Computed values

Ti2MoAl (P4/mmm), (110) surface, 13.7 Å film
functional: MACE-MPA-0 (machine-learned potential)
surface energy per unit area: 2.00 J m⁻²

Te3SeO8 (P-1), S on O's site, site 2i at 0.32 0.36 0.07, in the growth that favours it most
functional: r²SCAN+rVV10 with HSE06 band edges
remark: further charges may be stable
defect formation energy at the valence band maximum (q = -3): 12.28 eV
defect formation energy at the valence band maximum (q = -4): 14.40 eV

ZnPt$_{3}$Ca$_{2}$ (R$\bar{3}$m, No. 166), neutral $\mathrm{Va_{Ca}}$, 24-atom supercell
functional: vdW-DF-cx
average DOS within approximately ±0.4 eV of the Fermi level: 0.396 states/eV per atom

(001) SnVO$_{5}$P surface (P$\bar{1}$, No. 2), terminated by a half layer of SnO over SnO and, on the other side, terminated by a half layer of SnO over O
functional: r²SCAN+U
mean surface energy γ: 0.62 J m⁻²
E$_{CBM}$ − E$_{SS}$ (lowest unoccupied surface state): 0.14 eV
average tensile surface stress (τ$_{11}$ + τ$_{22}$)/2: 0.3 N/m